First-principles data

## PdSiTeO6 (P312, no. 149)
r2SCAN results
cell volume (9 atoms): 98.10 Å³

## LaPtIn (P-62m, no. 189)
r2SCAN results
cell volume: 216.1 Å³
number of atoms in the cell: 9

## TiCuIn (P63/mmc, no. 194)
PBEsol results
cell volume: 96.97 Å³
number of formula units Z: 2

## Ta4W (R-3m, no. 166)
r2SCAN results
cell volume (hexagonal axes): 263.0 Å³
number of atoms in the cell: 15

## Ru3B (P-3m1, no. 164)
r2SCAN results
cell volume (8 atoms): 94.72 Å³

## EuRuSn3 (Pm-3n)
r2SCAN results
cell volume: 934.8 Å³
number of atoms in the cell: 40

## Cu3AuSn4Sb4 (P-43m)
PBEsol results
cell volume: 279.1 Å³
number of formula units Z: 1

## TiPtPb (F-43m)
r2SCAN results
cell volume (12 atoms): 249.8 Å³

## VRh3Zn2 (Cmmm, no. 65)
r2SCAN results
cell volume: 320.6 Å³
number of formula units Z: 4

## Cs2AgSbBr6 double perovskite (Fm-3m)
r2SCAN results
cell volume (40 atoms): 1417 Å³

## MnPaF6 (Fm-3m, no. 225)
r2SCAN+U results
cell volume (Z = 4): 641.3 Å³

## Ag2Zn2Cl7 (C2/m, no. 12)
r2SCAN+rVV10 results
cell volume (22 atoms): 568.5 Å³

## PtPdNi2SiGe3 (Pm, no. 6)
PET-OMat-S (machine-learned potential) results
cell volume (Z = 1): 118.6 Å³

## Cu2ZnAs2 (R-3m, no. 166)
r2SCAN+rVV10 results
cell volume (hexagonal axes): 533.1 Å³
number of atoms in the cell: 30

## HfNbCS (P-3m1, no. 164)
r2SCAN results
cell volume (16 atoms): 228.6 Å³
volume per atom: 14.29 Å³

## TiPd2 (I4/mmm, no. 139)
LDA results
cell volume: 86.95 Å³
number of atoms in the cell: 6

## ScTlTe3 (Cmc21)
rVV10 results
cell volume (20 atoms): 682.5 Å³

## Ba2Zn3GaSn4 (P-4m2, no. 115)
HSE06 results
cell volume (Z = 1): 261.9 Å³
volume per atom: 26.19 Å³

## Y2AgO2 (Fmmm, no. 69)
r2SCAN results
cell volume (Z = 4): 364.0 Å³

## Li4MnFe3O8 (C2/m)
r2SCAN+U results
cell volume: 292.5 Å³
number of formula units Z: 2

## LiBGeO4 (I-4, no. 82)
rev-vdW-DF2 results
cell volume (14 atoms): 142.7 Å³

## VNbCo6 (P4/mmm, no. 123)
SevenNet-l3i5 (machine-learned potential) results
cell volume: 92.58 Å³
number of formula units Z: 1

## Pr2O2S (P-3m1, no. 164)
PET-OMat-S (machine-learned potential) results
cell volume (Z = 1): 96.44 Å³
volume per atom: 19.29 Å³

## Cs3K3Bi2 (P3m1)
r2SCAN results
cell volume (8 atoms): 414.0 Å³
volume per atom: 51.76 Å³